According to rVV10, rhombohedral PbBrI (space group R-3m, rhombohedral) has a unit cell volume (hexagonal axes, 18 atoms) of 703.4 Å³.

At the HSE06 hybrid DFT level, LaSc2N3 (space group P-3m1) shows a unit cell volume (Z = 1) of 80.82 Å³ and a volume per atom of 13.47 Å³.

At the r2SCAN+rVV10 level, orthorhombic SrI<sub>2</sub> (space group Pnma, orthorhombic) shows a conventional cell volume (Z = 4) of 551.2 Å³.

According to r2SCANh, Li₃ZnAlS₄ (space group P2₁) has a conventional cell volume of 666.7 Å³ and a number of formula units Z of 4.